First-principles data

Sc2In2AlN5 [R-3m, No. 166] by r²SCAN → lowest optical phonon at the zone centre (negative if imaginary) 96.40 cm⁻¹, mean lattice thermal conductivity at 300 K 7.836 W/(m K), lattice thermal conductivity across the c axis at 300 K 8.650 W/(m K), lattice thermal conductivity along the c axis at 300 K 6.207 W/(m K), mean lattice thermal conductivity at 300 K with a single isotope of each element 7.843 W/(m K)
TiCuGeSi [P4/nmm, No. 129] by GGA-PBEsol → lowest optical phonon at the zone centre (negative if imaginary) 101.5 cm⁻¹, resistivity from phonons at 300 K (in the basal plane) 20.99 μΩ cm, resistivity from phonons at 300 K (along c) 30.32 μΩ cm, electron-phonon coupling constant λ 0.379, electrons' mean free path at 300 K 6.421 nm
B4P3Sb [P3m1, No. 156], -0.5% uniaxial strain parallel to [1-100] by PET-OMat-S (machine-learned potential) → lowest optical phonon at the zone centre (negative if imaginary) 83.95 cm⁻¹
W2Ga [I4/mcm, No. 140] by HSE06 → lowest optical phonon at the zone centre (negative if imaginary) 90.01 cm⁻¹
CrRu2Zn [Fm-3m, No. 225], under an applied pressure of 10 GPa by PET-MAD-S 1.6 (machine-learned potential) → lowest optical phonon at the zone centre (negative if imaginary) 152.1 cm⁻¹
Cd4SSe3 [Pmmm, No. 47] by GGA-PBEsol → lowest optical phonon at the zone centre (negative if imaginary) -41.47 cm⁻¹
Al4AsSb3 [I-42m, No. 121] by LDA → lowest optical phonon at the zone centre (negative if imaginary) 71.51 cm⁻¹
Ti2Sn [P63/mmc, No. 194], +3% biaxial strain in (0001), no Poisson relaxation by HSE06 → lowest optical phonon at the zone centre (negative if imaginary) -77.01 cm⁻¹
ZnPd3 [I4/mmm] by PET-OMat-S (machine-learned potential) → lowest optical phonon at the zone centre (negative if imaginary) 122.1 cm⁻¹
TiAl3-type Pd3In [I4/mmm, No. 139], under an applied pressure of 5 GPa by GGA-PBEsol → lowest optical phonon at the zone centre (negative if imaginary) 148.0 cm⁻¹
Ba2SrCu3O6 [C2/m, No. 12], +2.4% biaxial strain parallel to (100) by r²SCAN → lowest optical phonon at the zone centre (negative if imaginary) 102.3 cm⁻¹
Rb2NaCaF6 [Fm-3m], at 6 GPa by HSE06 → lowest optical phonon at the zone centre (negative if imaginary) -47.17 cm⁻¹
Mo2TiSi3 [Amm2, No. 38], -1.5% uniaxial strain parallel to [010] by HSE06 → lowest optical phonon at the zone centre (negative if imaginary) 120.5 cm⁻¹
MgZn3Te4 [P-4m2, No. 115] by PET-OMAD-S+D3(BJ) (machine-learned potential) → lowest optical phonon at the zone centre (negative if imaginary) 39.64 cm⁻¹
Cu2PS4 [I-42m] by HSE06 (remark: doubtful: it relaxed to a cell whose proportions differ from the given one's by over 8%) → lowest optical phonon at the zone centre (negative if imaginary) 76.21 cm⁻¹
CaLaCu [Cmcm] by SevenNet-l3i5 (machine-learned potential) → lowest optical phonon at the zone centre (negative if imaginary) 40.84 cm⁻¹
Pb2MgSe2Te [Immm] by r²SCAN → lowest optical phonon at the zone centre (negative if imaginary) 19.63 cm⁻¹
HfPdAl2 [P4/mmm, No. 123] by N12 → lowest optical phonon at the zone centre (negative if imaginary) 139.6 cm⁻¹
SnF4 (tin tetrafluoride) [I-43m, No. 217], under an applied pressure of 6 GPa by r2SCAN+D3(BJ) → lowest optical phonon at the zone centre (negative if imaginary) -163.8 cm⁻¹
AlB2N3 [Cmc21], +2% biaxial strain in the (001) plane by GGA-PBEsol → lowest optical phonon at the zone centre (negative if imaginary) 206.8 cm⁻¹, mean lattice thermal conductivity at 300 K 85.52 W/(m K), mean lattice thermal conductivity at 300 K with a single isotope of each element 88.64 W/(m K)
BaRhGa [P4/nmm] by MACE-MPA-0 (machine-learned potential) (remark: doubtful: it relaxed to a cell whose proportions differ from the given one's by over 8%) → lowest optical phonon at the zone centre (negative if imaginary) 55.11 cm⁻¹
AlGa3O4 [C2, No. 5] by GGA-PBEsol → lowest optical phonon at the zone centre (negative if imaginary) 98.03 cm⁻¹, mean electronic relative permittivity 4.685, long-wavelength refractive index (mean over directions) 2.165
LaAuZn3 [I4mm] by GGA-PBEsol → lowest optical phonon at the zone centre (negative if imaginary) 59.84 cm⁻¹
Ca3SeC3 [Cmmm, No. 65], +0.5% uniaxial strain parallel to [010] by GGA-PBEsol → lowest optical phonon at the zone centre (negative if imaginary) 47.36 cm⁻¹
TiNbMo3Al [Amm2] by PET-MAD-S 1.6 (machine-learned potential) → lowest optical phonon at the zone centre (negative if imaginary) 96.44 cm⁻¹
Sr3Zn3SeTeS4 [C2] by PET-MAD-S 1.6 (machine-learned potential) → lowest optical phonon at the zone centre (negative if imaginary) 54.35 cm⁻¹
RbMgSbCl6 [P312, No. 149] by GGA-PBEsol → lowest optical phonon at the zone centre (negative if imaginary) 31.25 cm⁻¹, mean electronic relative permittivity 3.045, long-wavelength refractive index (mean over directions) 1.745, birefringence (extraordinary less ordinary index) -0.168
CoAuCu [P3m1, No. 156], +1% biaxial strain parallel to (11-20) by EAM (force field) → lowest optical phonon at the zone centre (negative if imaginary) 66.54 cm⁻¹
PbSi5C2 [Amm2] by r²SCAN → lowest optical phonon at the zone centre (negative if imaginary) 72.93 cm⁻¹
LuGa2AlO6 [R-3] by HSE06 → lowest optical phonon at the zone centre (negative if imaginary) 94.73 cm⁻¹
L12 PtNi3, +1.5% biaxial strain in (001), no Poisson relaxation by MEAM (force field) → lowest optical phonon at the zone centre (negative if imaginary) 151.0 cm⁻¹
Al4PAsSb2 [R3m, No. 160], [1-100]–[11-20] shear strain: +2.4% by HSE06 → lowest optical phonon at the zone centre (negative if imaginary) 47.05 cm⁻¹